DFT results

Cs2 Cu1 Se3 Sn1 Te1 (Cm) by HSE06 (remark: another spin order may be lower) → total magnetic moment 1.00 μB/formula unit
thiospinel Ni2CoS4 by r2SCAN → total magnetic moment 0.73 μB/formula unit
anti-ThCr2Si2-type Dy2BiO2 by WC (remark: another spin order may be lower) → total magnetic moment 9.82 μB/formula unit
Ca2 O4 Ti1 (P2_1/c) by r2SCANh → total magnetic moment 0.00 μB/formula unit